We ran HSE06+D3 on GdPt [Pnma] and found that its cell volume V (8 atoms) is 171.4 Å³ and its volume per atom is 21.42 Å³.
When olivine-type Ca$_2$SiSe$_4$ is calculated with r2SCANh, the unit-cell volume is 794.1 Å³ and the number of atoms in the cell is 28.
We ran r2SCAN+rVV10 on monoclinic Mg2 Pb4 S1 Se4 Te1 [C2/m] and found that its unit cell volume is 637.2 Å³, its number of formula units Z is 2 and its volume per atom is 26.55 Å³.
When monoclinic Ba4 Ni1 Pt1 [C2/m] is calculated with DFT-r2SCAN, the cell volume V (Z = 2) is 538.0 Å³.
We ran HSEsol on monoclinic Cu1 Li1 O2 [C2/m] and found that its volume of the conventional unit cell is 72.00 Å³, its number of formula units Z is 2 and its volume per atom is 9.000 Å³.
When orthorhombic Bi1 P1 S4 [Ibca] is calculated with revTPSS, the volume of the unit cell is 2324 Å³ and the number of formula units Z is 16.
We ran DFT-HSE06 on Ni3Ag3Au2In16 [I222] and found that its unit cell volume (48 atoms) is 1000 Å³.
When orthorhombic Ca1 Mo1 O4 Sc1 [Imma] is calculated with r2SCAN+U, the conventional cell volume (Z = 4) is 376.9 Å³.
When ZrTi3O8 [P2/m] is calculated with PET-OMAD-S (machine-learned potential), the volume of the unit cell is 130.8 Å³, the number of formula units Z is 1 and the volume per atom is 10.90 Å³.
When tetragonal Pa1 Sb2 [P4/nmm] is calculated with DFT-PBEsol, the unit cell volume is 157.8 Å³, the number of formula units Z is 2 and the volume per atom is 26.31 Å³.
We ran DFT-r2SCAN on tetragonal Ir2 Mn1 Pd1 Sn2 Ti2 [P-4m2] and found that its volume of the conventional unit cell is 124.4 Å³ and its number of atoms in the cell is 8.
We ran r2SCAN+rVV10 on monoclinic Br3 C3 N3 [C2/c] and found that its conventional cell volume is 666.0 Å³, its number of formula units Z is 4 and its volume per atom is 18.50 Å³.